Calculated properties

r2SCAN+rVV10 with independent particles and r2SCAN+rVV10's gap, where absorption reaches 1 per μm gives Sr3SiI2 (Immm) (remark: by direct transitions alone, 0.29 eV above the indirect gap) an absorption onset (α = 1 μm⁻¹) of 0.50 eV.
r²SCAN predicts that Ra2AlNbO6 (Fm-3m) has a cell volume per atom of 13.3 Å³/atom.